When LiSmTe2 (R-3m) is calculated with DD-r²SCANH (remark: 4f levels left out), the excess of the smallest direct bandgap over the fundamental bandgap at the DD-r2SCANH level is 1.21 eV.
We ran DD-r²SCANH with spin-orbit coupling on B3 magnesium telluride and found that its excess of the smallest direct bandgap over the fundamental bandgap at the DD-r2SCANH level is 0.00 eV.